First-principles data

Crystal  Method  Band offset CBM(CdSe0.5Te0.5) − CBM(CdSe) [eV]  Band offset VBM(CdSe) − VBM(CdSe0.5Te0.5) [eV]  Calculated bandgap of CdSe [eV]  Calculated bandgap of CdTe0.5Se0.5 [eV]
CdSe/CdTe0.5Se0.5 heterojunction, coherently strained to (001)-oriented ZnTe  HSE06 + spin-orbit coupling  0.286  -0.572  1.38  1.10